Computed values

* Ag2Ba5F12 in #12: DFT-r2SCAN (remark: has imaginary modes) most negative phonon frequency -53 1/cm, max. phonon frequency 390 1/cm, highest LO phonon frequency at Γ 390 1/cm
* Ag2Ga2Te3S in C2: r2SCAN+rVV10 vibrational free energy at 50 K 23 meV per atom, vibrational free energy at 100 K 16 meV per atom, vibrational free energy at 200 K -11 meV per atom, vibrational free energy at 298 K -50 meV per atom, vibrational free energy at 600 K -211 meV per atom, vibrational free energy at 1000 K -485 meV per atom
* PuZrN2Te in P21/m: DFT-r2SCAN average QTAIM atomic volume of Pu 18.7 Å^3, average QTAIM atomic volume of Zr 12.6 Å^3, average QTAIM atomic volume of N 13.5 Å^3, average QTAIM atomic volume of Te 39.5 Å^3
* diiron silicide in #164, dilute Ga impurity: DFT-r2SCAN (remark: it replaces Fe) enthalpy of dissolution per solute atom at saturation 0.62 eV, change in volume on solute incorporation 0.2 Å³ per solute atom
* cupric molybdate in #2: DFT-r2SCAN energy separation to the next valence band of the same spin 0.06 eV
* ScI3 in R-3, Mg on Sc's site: r2SCAN+rVV10 with HSE06 band edges (remark: further charges may be stable) ZPL energy for electron capture by the 0 charge state 2.38 eV, dFC (electron capture, initial charge state 0) 0.76 eV, average phonon energy for electron capture in charge state 0 18 meV, lower bound to the Huang-Rhys S factor for electron capture at a centre in charge state 0 42.7, classical barrier for nonradiative electron capture in the 0 charge state 0.87 eV, free-to-bound emission peak (radiative electron capture, initial q = 0) 1.62 eV
* AuBa4Pt in #15: r2SCAN+rVV10 calculated Eg^SOC 0.00 eV
* CuNiPdSe4 in Imma: DFT-r2SCAN Cu 3d partial density of states at the Fermi level per eV per Cu atom 0.24, Ni 3d partial density of states at the Fermi level per eV per Ni atom 0.37, Pd 4d partial density of states at the Fermi level per eV per Pd atom 0.29, Se 4p partial density of states at the Fermi level per eV per Se atom 0.47
* CaFeGaO4 in Cmcm: r2SCAN+U O 2p orbital occupancy per atom 5.1, centroid of the occupied O 2p PDOS (E_VBM = 0) -2.02 eV
* Na3MoO4Cl in P4/nmm, at 300 K: DFT-r2SCAN frequency below which phonons contribute 50% of κL in 100 nm grains 67 1/cm
* BaSr2Fe2O6 in I4/mmm: r2SCAN+U cell volume per atom 14.6 Å^3/atom
* O9ScSr3Ta2 in #164: DFT-r2SCAN (remark: metallic, and in good metals electrons carry most of the heat) Pugh's ratio B/G 1.86, vl 6.68 km s⁻¹, vt 3.74 km s⁻¹, mean sound velocity vm 4.16 km s⁻¹, Debye temp. 524 K, theoretical minimum κL 1.4 W/(m K)